DFT results

DFT (r2SCAN) gives ScZr2B4C [P63/mmc] a net magnetic moment of 0.00 μB per formula unit.
HSE06+D3 gives BiGa2S4 [P4/nnc] a magnetic moment per formula unit of 0.00 μB.
DFT (r2SCAN) predicts that CsNdHgSe<sub>3</sub> [Cmcm, No. 63] (remark: 4f moments left out) has a magnetic moment of 0.00 μB per formula unit.
DFT (r2SCAN) predicts that Ta<sub>3</sub>O<sub>6</sub>N [Cm, No. 8] has a total spin moment of 0.00 μB per formula unit.
DFT (r2SCAN) predicts that Pd10In7 [P-31m] has a magnetic moment of 0.00 μB per formula unit.
DFT (r2SCAN) gives Hf<sub>2</sub>Ni [I4/mcm, No. 140] a net moment of 0.00 μB per formula unit.
r²SCAN+rVV10 gives AgMg<sub>2</sub>GaSe<sub>4</sub> [Pmn2<sub>1</sub>, No. 31] a magnetic moment per formula unit of 0.00 μB.
DFT (r2SCAN) predicts that lanthanum orthotantalate [Pbcn, No. 60] has a magnetic moment of 0.00 μB per formula unit.
TASK predicts that CrSn2 [Fddd] (remark: not the ground state) has a net moment per formula unit of 3.74 μB.
DFT (r2SCAN) gives CsZnIn2P3 [Ama2] a magnetic moment per formula unit of 0.00 μB.
optB86b-vdW predicts that DyLuCu<sub>2</sub>O<sub>4</sub> [P-3m1, No. 164] (remark: 4f moments left out) has a net moment per formula unit of 0.00 μB.
DFT (PBEsol) predicts that BaZn<sub>2</sub>(AsO<sub>4</sub>)<sub>2</sub> [R-3, No. 148] has a net moment of 0.00 μB per formula unit.
rSCAN gives FePtPdNi [Pmmm, No. 47] a magnetic moment of 5.08 μB per formula unit.
DFT (PBE) gives HfVS4 [P21/c] (remark: another spin order may be lower) a total magnetic moment per formula unit of 1.00 μB.
hybrid DFT (HSE06) gives YAg<sub>3</sub>P<sub>2</sub>S<sub>8</sub> [C2/c, No. 15] a magnetic moment of 0.00 μB/formula unit.
DFT (r2SCAN) predicts that SrCoCrF<sub>7</sub> [C2, No. 5] has a magnetic moment per formula unit of 0.00 μB.
DFT (r2SCAN) predicts that EuThF<sub>6</sub> [P-6m2, No. 187] (remark: the magnetic order is undecided) has a magnetic moment per formula unit of 6.8 μB.
DFT (r2SCAN) gives LZP [R-3c, No. 167] a total spin moment per formula unit of 0.00 μB.
r²SCAN+rVV10 predicts that MoGa<sub>6</sub>Al<sub>7</sub>Sb<sub>7</sub>As<sub>7</sub> [R3, No. 146] (remark: the magnetic order is undecided) has a net magnetic moment of 3.00 μB per formula unit.
DFT (r2SCAN) gives Ba<sub>2</sub>SrTi<sub>2</sub>O<sub>7</sub> [I4mm, No. 107] a magnetic moment of 0.00 μB/formula unit.
DFT (r2SCAN) gives Sr<sub>2</sub>WO<sub>5</sub> [Pna2<sub>1</sub>, No. 33] a total magnetic moment of 0.00 μB per formula unit.
hybrid DFT (HSE06) predicts that Cu<sub>20</sub>Fe<sub>2</sub>O<sub>13</sub> [C2, No. 5] has a magnetic moment per formula unit of 0.00 μB.
DFT (r2SCAN) predicts that Fe10Pd17Al3 [C2] has a total magnetic moment of 35.37 μB per formula unit.
DFT (r2SCAN) predicts that Zr<sub>21</sub>Si<sub>6</sub>C<sub>6</sub>N<sub>22</sub> [R-3m, No. 166] has a magnetic moment of 0.00 μB per formula unit.
DFT (r2SCAN) predicts that Ca<sub>9</sub>Ge [I4/mmm, No. 139] has a magnetic moment of 2.22 μB per formula unit.
DFT (PBEsol) predicts that gadolinium(III) oxide [R-3c, No. 167] (remark: other calculations of this phase find no net moment) has a magnetic moment of 14.0 μB per formula unit.
r²SCAN+U predicts that TlSr2YCu2O7 [P4/mmm] has a total magnetic moment of 0.00 μB per formula unit.
DFT (r2SCAN) predicts that NaAlSi<sub>2</sub>N<sub>4</sub> [P2<sub>1</sub>, No. 4] has a net magnetic moment per formula unit of 0.00 μB.
DFT (r2SCAN) gives Y<sub>3</sub>MnS<sub>6</sub> [Cmc2<sub>1</sub>, No. 36] a magnetic moment per formula unit of 0.00 μB.
r²SCAN+U predicts that SrCa<sub>3</sub>Ni<sub>4</sub>(SO<sub>4</sub>)<sub>8</sub> [C2, No. 5] has a magnetic moment per formula unit of 0.00 μB.
SCAN gives KTiHf<sub>2</sub>O<sub>6</sub> [Amm2, No. 38] (remark: another spin order may be lower) a net magnetic moment of 1.0 μB per formula unit.
hybrid DFT (HSE06) gives PbFe<sub>4</sub>O<sub>7</sub> [C2/c, No. 15] a magnetic moment per formula unit of 0.00 μB.